Simulation summary

| formula | space group | system | theory | remark | result |
|---|---|---|---|---|---|
| AlO3Sc perovskite | - | substitutional F on the O site, 4c position, (x, y, z) = (0.46, 0.25, 0.62), growth chemical potentials minimizing the defect's E_form | r2SCAN with HSE06 band edges | further charges may be stable | formation energy ΔEf with the Fermi level at the center of the bandgap -0.40 eV |
| tetragonal In5Pt | I4/mcm, no. 140 | - | r2SCAN meta-GGA | - | average Pt Bader charge -1.25 e; average In Bader charge 0.25 e |
| tetragonal Hf4N4Zr | I4/m, no. 87 | - | r2SCAN meta-GGA | - | calculated electronic band gap 0.00 eV |
| SrAgAsO4 | Cmcm | interstitial H, in equilibrium with the phases into which the crystal would decompose | r2SCAN with HSE06 band edges | - | formation energy ΔEf with the Fermi level at the center of the bandgap 0.84 eV |
| beta-CSi | - | Pt at an interstitial site | r2SCAN with HSE06 band edges | further charges may be stable | ZPL position for electron capture by a center of charge +2 1.31 eV; Franck–Condon shift for electron capture at charge +2 0.48 eV; average phonon energy for electron capture in charge state +2 71 meV; classical barrier for nonradiative electron capture in the +2 charge state 0.35 eV; luminescence peak if a centre of charge +2 captures an electron radiatively 0.83 eV; full width at half maximum of the emission band at 300 K for electron capture at charge +2 0.47 eV |
| trigonal FLiP | P-3m1, no. 164 | - | r2SCAN+rVV10 shifted to the HSE06 gap | - | E_onset (direct absorption, α = 1/μm) 3.03 eV; calculated absorption edge offset above Eg 0.28 eV; E_onset (direct absorption, α = 10/μm) 4.04 eV; absorption coefficient at 589 nm from direct transitions 0.00 per μm; η_max of an ideal 0.5 μm thick solar cell (direct transitions only) 3.8 % |
| triclinic Cu3La7O16SrZn | P1, no. 1 | - | r2SCAN meta-GGA | - | stiffness coefficient c45 -1.0 GPa; stiffness coefficient c46 -0.7 GPa; stiffness coefficient c56 -7.3 GPa |
| tetragonal As3Rh4TiY2 | P-4m2, no. 115 | - | r2SCAN meta-GGA | - | shortest Rh–As distance 2.41 Å; shortest Ti–Rh distance 2.51 Å; shortest Y–As distance 3.02 Å |
| orthorhombic CdTe2Zn | Pna2_1, no. 33 | uniaxially strained by -2.4% along [001] | mBJ | - | effective mass of electrons 0.15 mₑ |
| orthorhombic AsBiGaIn | Pmm2, no. 25 | 1:1 superlattice | GGA-PBEsol | - | density of states N(E) averaged over approximately EF ± 0.4 eV 0.129 states/eV per atom; G_VRH 20.21 GPa; E_VRH 53.10 GPa; highest zone-center phonon frequency of the computed cell 209.4 cm-1; νH 0.314; longitudinal sound speed in the polycrystalline material 3.379 km s⁻¹ |
| monoclinic AlMo2NaO8 | C2/c, no. 15 | - | r2SCAN meta-GGA | - | stiffness coefficient c46 -7.5 GPa |
| monoclinic Ag2IrO6Sr2 | C2/m, no. 12 | - | r2SCAN meta-GGA | - | avg. spin mag. moment per Ir (own + induced) 3 μ_B |
| Magnéli phase O17Ti9 | - | neutral vacant O site, O-rich chemical potentials, position 2i, (x, y, z) = (0.13, 0.29, 0.04) | r2SCAN+U | - | Δμ_tot 0.0 μ_B |
| monoclinic HfSe6Ti2 | C2/m, no. 12 | - | v2-sregTM | - | density of states N(E) averaged over approximately EF ± 0.2 eV 0.097 states/eV per atom |
| hexagonal Be2MgN2 | P6_3/mmc, no. 194 | - | GW (G0W0 from r2SCAN) | - | calculated electronic band gap 4.41 eV |
| orthorhombic CuGa2La | Cmmm, no. 65 | - | r2SCAN meta-GGA | - | stiffness coefficient c11 157 GPa; stiffness coefficient c12 58.8 GPa; stiffness coefficient c13 39.4 GPa; stiffness coefficient c22 135 GPa; stiffness coefficient c23 70.2 GPa; stiffness coefficient c33 121 GPa |
| Rh3Ge2 | P-3m1 | - | r2SCAN meta-GGA | metallic, and in good metals electrons carry most of the heat | electronic contribution to the thermal conductivity at 300 K (Wiedemann–Franz law) 110 W/mK; Pugh's ratio B/G 2.76; vl 5.33 km s⁻¹; shear sound velocity 2.64 km s⁻¹; mean acoustic wave velocity 2.96 km s⁻¹; ΘD 357 K; minimum lattice thermal conductivity 0.97 W/mK |
| C14H16CuN8O10 | P-1 | - | r2SCAN+rVV10 | - | Pugh's ratio B/G 2.31; vl 4.78 km s⁻¹; shear sound velocity 2.50 km s⁻¹; mean acoustic wave velocity 2.80 km s⁻¹; ΘD 398 K; minimum lattice thermal conductivity 1.2 W/mK |
| orthorhombic BaH4Mg | Cmcm, no. 63 | substitutional Bi on the Mg site, substituted fraction x = 1/8 | r2SCAN meta-GGA | - | total spin magnetic moment of the cell 1 μ_B |
| tetragonal MgS2Zn | P-4m2, no. 115 | substitutional N on the S site | r2SCAN with HSE06 band edges | - | ZPL position for electron capture by a center of charge 0 2.87 eV |
| tetragonal Hf2RhTi | P4/mmm, no. 123 | - | r2SCAN meta-GGA | - | stiffness coefficient c11 232 GPa; stiffness coefficient c12 103 GPa; stiffness coefficient c13 102 GPa; stiffness coefficient c33 209 GPa; stiffness coefficient c44 59.9 GPa; stiffness coefficient c66 73.3 GPa |
| monoclinic Br4KNa2Rb | P2/m, no. 10 | - | r2SCAN+rVV10 | - | mean Bader basin volume V_Bader of Rb 27.7 Å^3; mean Bader basin volume V_Bader of K 21.9 Å^3; mean Bader basin volume V_Bader of Na 10.0 Å^3; mean Bader basin volume V_Bader of Br 45.0 Å^3 |
| hexagonal AlCaGa | P-6m2, no. 187 | - | r2SCAN meta-GGA | - | imaginary part of the interband dielectric function at 0.5 eV 8.7; imaginary part of the interband dielectric function at 0.75 eV 7.2; imaginary part of the interband dielectric function at 1 eV 2.7; imaginary part of the interband dielectric function at 1.25 eV 1.4; imaginary part of the interband dielectric function at 1.5 eV 8.6; imaginary part of the interband dielectric function at 2 eV 29 |
| orthorhombic CsFeLuS3 | Cmcm, no. 63 | - | r2SCAN+rVV10 | - | normalized first moment of the occupied Fe 3d projected density of states about the VBM -3.62 eV; S 3p orbital occupancy per atom 4.9; normalized first moment of the occupied S 3p projected density of states about the VBM -3.49 eV |